{"compound": "CsCl-type lithium chloride", "method": "r2SCAN+D4", "E − E(I4/mmm) [meV per atom]": 242.8}